DFT results

formula  space group  method  remark  result
La3GdO4Br4  P4mm  PBE+U  other calculations of this phase find no net moment  net magnetic moment 7.00 μB/formula unit
O3 Ti2  C2/m, monoclinic  r2SCAN+rVV10  -  total spin moment 0.00 μB/formula unit
Cu3 P1 S4  Pmn2_1, orthorhombic  HSE06+D3  -  magnetic moment 0.00 μB/formula unit
Ge2 P1 Pd6  P-6, hexagonal  r²SCAN  -  total spin moment 0.00 μB/formula unit